Computed values

1. monoclinic BaSbF6 (C2/m): r²SCAN shifted to the HSE06 gap theoretical optical absorption onset relative to Eg 0.00 eV, energy at which direct absorption first reaches 10 per micrometre 1.67 eV, optical absorption coefficient for vertical transitions at a wavelength of 589 nm 0.00 per μm
2. tetragonal BaLi2SiTe4 (I-42m): DFT-HSE06 theoretical lowest direct bandgap 1.41 eV, theoretical SOC-corrected band gap 1.39 eV, ρ 4.53 g cm⁻³, signed distance to the hull of all other phases (positive above) -26 meV atom⁻¹
3. trigonal Ga15SbS16 (P3m1): HSE06+D3 cell volume per atom 21 Å3/atom
4. rhombohedral SnCaO3 (R-3): DFT-r2SCAN ρ 5.14 g cm⁻³, signed distance to the hull of all other phases (positive above) 12 meV atom⁻¹, cohesive energy per atom 5.23 eV per atom [experimental value: SnCaO3 (perovskite type, Pnma): density 5.572 g/cm³ (X-ray cell volume)]
5. orthorhombic Rh4Sc4Y3 (Immm): DFT-r2SCAN R(450 nm) 43 %, R(550 nm) 46 %, R(633 nm) 48 %, R(650 nm) 49 %
6. rhombohedral AgPtF6 (R-3): DFT-PBEsol near-Fermi-level density of states (DOS, window half-width ≈ 0.4 eV) 0.749 states/eV per atom
7. monoclinic Ti2Hf2N3 (C2/m): DFT-r2SCAN unscreened Drude plasma energy 3.76 eV, smallest eigenvalue of the unscreened plasma frequency tensor 3.26 eV, lowest plasmon energy ħω_pl 16.24 eV, solar absorptance at zero transmittance 44 %, fraction of daylight transmitted by a 10-nm-thick film 24 %, width of the hyperbolic frequency range 0.00 eV
8. trigonal CsSc3Se2O6F6 (P-3m1): DFT-r2SCAN nearest-neighbour Se–O distance 1.70 angstrom, nearest-neighbour Sc–F distance 2.02 angstrom, nearest-neighbour Sc–O distance 2.06 angstrom, nearest-neighbour Cs–O distance 3.39 angstrom